First-principles data

According to revPBE, CaZnF4 (P4/mmm) has a cell volume V of 75.95 Å³ and a number of atoms in the cell of 6.
According to PET-OMat-S (machine-learned potential), Ag₅Ba (#191) has a volume of the unit cell (6 atoms) of 141.1 Å³.
At the r2SCAN+U level, AgCu2(O2)(SO4)2 (P-1) shows a unit cell volume of 184.0 Å³ and a number of formula units Z of 1.
According to rev-vdW-DF2, Ge₃Sb₄ (#227) has a unit cell volume of 1633 Å³, a number of formula units Z of 8 and a volume per atom of 29.15 Å³.
According to PBE, MnCu₂GeS₄ (#31) has a unit cell volume (16 atoms) of 310.2 Å³ and a volume per atom of 19.39 Å³.
According to AM05, Ge₉C (#82) has a unit-cell volume (Z = 2) of 408.0 Å³ and a volume per atom of 20.40 Å³.
According to rev-vdW-DF2, Pd₂SnTe₃Se₃ (#156) has a volume of the conventional unit cell of 215.9 Å³ and a number of formula units Z of 1.
At the MACE-MPA-0 (machine-learned potential) level, Ti₃Se₅ (#15) shows a unit cell volume of 680.7 Å³ and a number of formula units Z of 4.